| compound | method | remark | energy splitting to the next level [meV] |
|---|---|---|---|
| GaAs with 2×10¹³ cm⁻³ Ge at +0.48% strain | VASP (r2SCAN) | the next with an even envelope | 19.3 |